Formula & Space group & Case & Theory & Remark & Result \\
\hline
CaCuP$_{2}$ & Cmcm & - & r2SCAN & - & absorption cross section per unit volume of a small sphere in water from 400 to 700 nm 20 μm²/μm³; absorption cross section per unit volume of a small sphere in water from 700 to 1350 nm 4.7 μm²/μm³ \\
CsGdZnTe$_{2}$Se & Cmcm & - & r2SCAN+rVV10 & - & a-axis hole effective mass 0.20 m_e; effective mass of holes in the b direction 2.1 m_e; effective mass of holes in the c direction 16 m_e \\
BaY$_{2}$O$_{4}$ & Pnma & Zr on the Y site, site 4c at 0.08 0.25 0.89, in the growth that favours it most & r2SCAN with HSE06 band edges & further charges may be stable & formation energy in the +1 charge state with the Fermi level at the valence band maximum -3.53 eV \\
CePu2O6 & P-3m1 & - & r2SCAN+U & - & electron occupation of the 5f subshell per plutonium atom 4.7; mean energy of the filled plutonium 5f states measured from the valence band edge -1.24 eV; electron occupation of the 2p subshell per oxygen atom 4.7; mean energy of the filled oxygen 2p states measured from the valence band edge -2.55 eV \\
LiInSiO$_{4}$ olivine(010) surface & - & - & r2SCAN & - & surface energy σ 1.1 J/m2 \\
TiTa$_{5}$C$_{4}$ & C2/m & - & r2SCAN & - & mean imaginary part of the interband dielectric function from 800 to 2500 nm 30 \\
BaMgPdZn2 & Imm2 & - & r2SCAN & - & Ba 5d projected DOS at the Fermi level (states/eV per Ba atom) 0.79; Pd 4d projected DOS at the Fermi level (states/eV per Pd atom) 0.13; Zn 3d projected DOS at the Fermi level (states/eV per Zn atom) 0.006 \\
Sn(OH)Br & C2/m & - & r2SCAN+rVV10 & - & bulk modulus B 20 GPa \\
Cs$_{2}$CuAmBr$_{6}$ & Fm$\bar{3}$m & - & r2SCAN+rVV10 & - & N(E$_{F}$) 0.40 per eV per atom \\
Ca$_{4}$Sb$_{2}$Te & I$\bar{4}$2d & - & r2SCAN+rVV10 and r2SCAN & - & largest longitudinal piezoelectric stress constant 0.23 C/m2; max. longitudinal piezo coefficient d 5.1 pC/N; max. shear d coefficient 9.8 pC/N; absolute value of the hydrostatic piezoelectric charge coefficient 0.0 pC/N; maximum longitudinal piezoelectric voltage coefficient 33.3 mV m/N; largest squared electromechanical coupling coefficient for thickness vibration 0.5 % \\
BaZrO$_{3}$ & I4/mcm & +4.5% shear strain between [100] and [001] & optPBE-vdW & doubtful & harmonic average of the effective mass of holes over crystal directions 1.802 m_e \\
C$_{12}$H$_{16}$N$_{3}$O$_{2}$ & C2/c & - & r2SCAN+rVV10 & - & calculated minimum direct band gap 1.88 eV \\